Computed values

DyMn2Si2 (I4/mmm) was studied in hybrid DFT (HSE06) (remark: doubtful), where its cell volume equals 178.3 Å³, its number of formula units Z equals 2 and its volume per atom equals 17.83 Å³.
AuSbSe (Pm) was studied in DFT (r2SCAN), where its cell volume equals 143.8 Å³, its number of formula units Z equals 2 and its volume per atom equals 23.97 Å³.
Within DFT (PBEsol), NaLiSe2 (P-3m1) is found to have a unit cell volume of 350.8 Å³ and a number of atoms in the cell of 16.
Within hybrid DFT (HSE06), RbK2AlF6 (Fm-3m) is found to have a volume of the conventional unit cell of 692.0 Å³, a number of atoms in the cell of 40 and a volume per atom of 17.30 Å³.
Sc3Al2N5 (I4/mmm) was studied in DFT (PBE), where its unit cell volume equals 209.0 Å³ and its number of formula units Z equals 2.
Within DFT (r2SCAN), Ti3In2 (R-3m) is found to have a conventional cell volume (hexagonal axes) of 284.6 Å³ and a number of atoms in the cell of 15.
In5Ga2P7 (R3m) was studied in DFT (r2SCAN), where its cell volume (hexagonal axes) equals 1016 Å³ and its number of atoms in the cell equals 42.
Within DFT (PBEsol), CdHg4S5 (Imm2) is found to have a volume of the conventional unit cell of 507.6 Å³, a number of atoms in the cell of 20 and a volume per atom of 25.38 Å³.
Within DFT (PBEsol), Pb2HfTiO6 (P4/mmm) (remark: doubtful) is found to have a unit-cell volume of 131.1 Å³ and a number of formula units Z of 1.
Na2HgO2 (I4/mmm) was studied in DFT (PBEsol), where its unit cell volume equals 154.4 Å³ and its number of formula units Z equals 2.
Mg4HgTe5 (R3m) was studied in DFT (r2SCAN), where its unit-cell volume (hexagonal axes) equals 1024 Å³ and its number of formula units Z equals 3.
In2O2ClBr (Pmm2) was studied in PBE+D3(BJ), where its cell volume equals 123.8 Å³ and its number of atoms in the cell equals 6.